Calculated properties

[HSE06 hybrid DFT] TaWGeSi3 (space group P4mm): unit cell volume (Z = 1) = 85.81 Å³
[r2SCAN meta-GGA] Mg6B2N (space group P-6m2): unit cell volume = 277.9 Å³, number of formula units Z = 2, volume per atom = 15.44 Å³
[PET-OMat-S+D3(BJ) (machine-learned potential)] In2Al2BP5 (space group Cm): unit cell volume = 399.1 Å³, number of atoms in the cell = 20
[vdW-DF3-opt1] TiRh2Cu (space group P4/mmm): unit cell volume (Z = 1) = 53.36 Å³, volume per atom = 13.34 Å³
[r2SCAN meta-GGA] CaMg4Ag2 (space group Cmmm): unit cell volume = 323.8 Å³, number of formula units Z = 2, volume per atom = 23.13 Å³
[vdW-DF2] Sr2RhAl (space group R3m): unit cell volume (hexagonal axes) = 409.5 Å³, number of formula units Z = 3
[DFT (PBEsol)] Pb4SnSe2Te3 (space group C2/m) (remark: doubtful: it relaxed to a cell whose proportions differ from the given one's by over 8%): unit cell volume (20 atoms) = 617.5 Å³
[vdW-DF-C09] Li2O (space group Pn-3m): unit cell volume (6 atoms) = 74.90 Å³
[DFT (PBEsol)] ZrSiC2 (space group P3m1): unit cell volume (8 atoms) = 105.1 Å³
[HISS+SOC] Na2CdSnTe4 (space group I-4): unit cell volume = 610.9 Å³, number of atoms in the cell = 16
[MS-B86bl] Sr6CTeCl6 (space group P4/mmm): unit cell volume = 464.8 Å³, number of atoms in the cell = 14
[r2SCAN meta-GGA] Mg2Ir5Si3 (space group Cmc21): unit cell volume (Z = 4) = 576.8 Å³
[DFT (PBEsol)] Ge7Si5 (space group Pm): unit cell volume (Z = 1) = 258.4 Å³
[HISS+SOC] BeCdSe2 (space group Pmn21): unit cell volume (Z = 2) = 176.0 Å³, volume per atom = 21.99 Å³
[r2SCAN meta-GGA] YNiRuGe2 (space group I-4m2): unit cell volume = 166.9 Å³, number of formula units Z = 2
[r2SCAN meta-GGA] LiMg3Sc4Pt4 (space group P-1): unit cell volume (12 atoms) = 218.9 Å³
[r2SCAN meta-GGA] WRu2Co (space group R-3m): unit cell volume (hexagonal axes) = 166.4 Å³, number of formula units Z = 3
[r2SCAN meta-GGA] bcc Ta: unit cell volume (2 atoms) = 36.09 Å³
[r2SCAN+D4] AlB2P3 (space group P63mc): unit cell volume (12 atoms) = 170.8 Å³
[r2SCAN meta-GGA] Pt5SeS4 (space group P42/m): unit cell volume = 384.8 Å³, number of formula units Z = 2
[r2SCAN-L] Ti2PdNi3Al2 (space group P-4m2): unit cell volume (8 atoms) = 106.1 Å³
[r2SCAN meta-GGA] V5Au (space group Cmmm): unit cell volume (Z = 2) = 165.9 Å³
[rev-vdW-DF2] Tl4TaS4Br (space group I-4): unit cell volume (20 atoms) = 640.6 Å³, volume per atom = 32.03 Å³
[EAM (force field)] ZrPtCuAl (space group F-43m): unit cell volume (Z = 4) = 268.2 Å³